Computed values

RbPb2Nb3O10 in Pc by r²SCAN (remark: or more) => largest principal value of the conduction-band effective mass tensor 50 m0, maximum eigenvalue of the hole effective-mass tensor 50 m0
Ca3Hg2I6 in #166 by r²SCAN (remark: or more) => largest principal value of the conduction-band effective mass tensor 50 m0, maximum eigenvalue of the hole effective-mass tensor 50 m0